Simulation summary

formula; symmetry; theory; result
K2CdSn; Cmcm; r2SCAN meta-GGA; "cell volume V (Z = 4) 605.4 Å³; volume per atom 37.84 Å³"
B2SeS; P-3m1, No. 164; r2SCAN+D4; "unit-cell volume 120.4 Å³; number of formula units Z 2"
Pb2AsTaS6; C2/m, No. 12; SevenNet-l3i5 (machine-learned potential); "cell volume V 470.3 Å³; number of formula units Z 2"
AgP4Br; P-1, No. 2; r2SCAN meta-GGA; conventional cell volume (Z = 2) 276.0 Å³